Calculated properties

AsCl3FRb [P1], biaxially strained by -3% in the (001) plane by DFT-PBEsol (remark: doubtful) → volume per atom 29 Å^3/atom
Li2Se4TaV [P-6m2] by DFT-r2SCAN → n(Ta 5d) per atom summed over filled states 4.1, DOS-weighted average of E − EF over occupied Ta 5d states -2.97 eV, n(V 3d) per atom summed over filled states 3.8, DOS-weighted average of E − EF over occupied V 3d states -2.22 eV, n(Se 4p) per atom summed over filled states 4.7, DOS-weighted average of E − EF over occupied Se 4p states -3.96 eV
C7H6N2 [P2_1] by r2SCAN+rVV10 shifted to the HSE06 gap → direct absorption onset at α = 1 μm⁻¹ 4.39 eV, calculated absorption onset relative to the band gap 0.17 eV, direct absorption onset at α = 10 μm⁻¹ 4.39 eV, 589 nm absorption coefficient due to k-conserving transitions 0.00 per μm, theoretical maximum power conversion efficiency of a 0.5 μm thick solar cell from direct absorption 0.0 %
As4BaRh6 [P-6m2] by DFT-r2SCAN → mean net atomic charge of Ba from Bader analysis 1.19 e, mean net atomic charge of Rh from Bader analysis -0.16 e, mean net atomic charge of As from Bader analysis -0.06 e
Co5MgSc12 [Immm] by DFT-r2SCAN → ΔHf -0.1 eV/atom
CoNbPtRu [Pmmm] by DFT-r2SCAN → Fermi-level density of states g(EF) in the presence of SOC 0.50 per eV per atom, cohesive energy per atom with spin-orbit coupling (SOC) 5.94 eV/atom
YZnSi [P-6m2] by DFT-r2SCAN → free-carrier plasma energy without interband screening 4.46 eV, lowest of the three principal unscreened plasma energies 4.01 eV, lowest volume plasmon energy Ep 14.91 eV, onset of interband transitions 0.86 eV, solar absorptance of an opaque sample 53 %, light transmittance τv of a 10 nm layer 29 %
TaNbNiRh [P4mm] by DFT-r2SCAN (remark: metallic, and in good metals electrons carry most of the heat) → ratio of bulk to shear moduli (K/G) 2.90, P-wave velocity VP 5.21 km/s, speed of sound (transverse waves) 2.53 km/s, Debye sound velocity vD 2.84 km/s, Debye temperature TD 342 K, theoretical minimum κL 0.93 W m-1 K-1
Bi2Ru2O7(100) [Fd-3m]/TaN(100) [Fm-3m] by r2SCAN+rVV10 → work of separation W_sep 2.68 J/m2, shortest nearest-neighbour distance across the interface 1.77 Å, contact potential 1.78 eV
Ag2Ca5Pd2 [Cmce] by DFT-r2SCAN → mean net atomic charge of Ca from Bader analysis 1.32 e, mean net atomic charge of Pd from Bader analysis -1.79 e, mean net atomic charge of Ag from Bader analysis -1.51 e
C32H20Co2N2O8 [C2/m] by r2SCAN+rVV10 → hole density-of-states effective mass 24 mₑ, effective density of states at the valence band edge at 300 K 3e+21 cm^-3, ΔE(VB1–VB2) 0.00 eV
Au12La2Pd5 [R-3m] by DFT-r2SCAN → optical reflectivity R at 450 nm 53 %, optical reflectivity R at 550 nm 55 %, optical reflectivity R at 633 nm 55 %, optical reflectivity R at 650 nm 55 %
CaGa2 [P63/mmc] by r2SCAN with spin–orbit coupling (remark: The undoped crystal's own electrons and holes change the coefficient by 10 μV/K or more up to 10²⁰ per cm³ at 300 K, up to 10²⁰ at 600 K and up to 10²¹ at 900 K, and the second set's often at heavier doping and lower temperature too. Those values, of which some even have their sign reversed, hang on the overlap, and on giving electrons and holes the same relaxation time. r2SCAN can close a real gap. HSE06 gives these bands no gap) → Seebeck coefficient α at 300 K without doping -12 μV K⁻¹, Seebeck coefficient α at 600 K without doping -26 μV K⁻¹, Seebeck coefficient α at 900 K without doping -36 μV K⁻¹
AcBiO6Ra2 [R-3] by r2SCAN shifted to the HSE06 gap → long-wavelength index of refraction 2.04, ion-clamped dielectric constant 4.16, n at 589 nm 2.10, birefringence in the long-wavelength limit 0.019, birefringence value (Δn) at λ = 589 nm 0.021, Abbe no. 23
F6KRbZr [P-31c] by DFT-r2SCAN → mn* parallel to the (001) plane 1.8 mₑ, me* along c 2.1 mₑ
Ba3ScTe5 [P6_3/mcm] by r2SCAN with spin–orbit coupling (remark: The undoped crystal's own electrons and holes change the coefficient by 10 μV/K or more up to 10²⁰ per cm³ at 300 K, up to 10²¹ at 600 K and up to 10²¹ at 900 K, and the second set's often at heavier doping and lower temperature too. Those values, of which some even have their sign reversed, hang on the overlap, and on giving electrons and holes the same relaxation time. r2SCAN can close a real gap. HSE06 gives these bands no gap) → Seebeck coefficient α at 300 K without doping -4 μV K⁻¹, Seebeck coefficient α at 600 K without doping 0 μV K⁻¹, Seebeck coefficient α at 900 K without doping 3 μV K⁻¹
Sc2Si [Pmma] by DFT-r2SCAN → volume per atom 20 Å^3/atom
sodium cadmium phosphate [Pnma] by DFT-r2SCAN → ΔHf -2.2 eV/atom
CrIr5Mo2 [Amm2], neutral vacant molybdenum site (next to 2 Cr, 8 Ir and 2 Mo), 32-atom simulation cell by DFT-r2SCAN → electronic density of states near the Fermi level (within about 0.4 eV) 0.725 states/eV per atom
CsAsF6 [R-3] by DFT-r2SCAN → formation energy relative to the convex hull 0.0 meV atom⁻¹, atomisation energy per atom 3.77 eV/atom, theoretical density 3.94 g/cc
ordered CuIn0.5Ga0.5O2 [P2/m] by DFT-r2SCAN → mean distance d_avg of the 6 nearest atoms from the Ga site 2.018 Å
beta-silicon nitride, boron–hafnium complex (B(Si)–Hf(Si)) by DFT-HSE06 → Eb (EF at the VBM, isolated defects minus complex) 0.48 eV, Eb (EF at midgap, isolated defects minus complex) 0.38 eV, Eb (neutral pair from neutral constituents, isolated defects minus complex) 0.48 eV
CaRbS4V [P2_1/m] by r2SCAN+rVV10 shifted to the HSE06 gap → calculated absorption onset relative to the band gap 0.36 eV, direct absorption onset at α = 10 μm⁻¹ 2.77 eV, 589 nm absorption coefficient due to k-conserving transitions 0.00 per μm, theoretical maximum power conversion efficiency of a 0.5 μm thick solar cell from direct absorption 8.0 %
Al2GeRu3 [Cmmm] by DFT-r2SCAN → Ru 4d contribution to N(EF) in states per eV per Ru atom 1.03, Al 3p contribution to N(EF) in states per eV per Al atom 0.12, Ge 4s contribution to N(EF) in states per eV per Ge atom 0.008, Ge 4p contribution to N(EF) in states per eV per Ge atom 0.11